First-principles data

crystal, symmetry, theory, adsorption energy of OH by HSE06 [eV]
ZnNiGeO4 (001) surface, #91, the study of adsorption in HSE06 (starting from r²SCAN's structures), 1.03